DFT results

* monoclinic LiLa(CO3)2 [C2/c]: DFT (r2SCAN) single-crystal elastic constant C46 20.9 GPa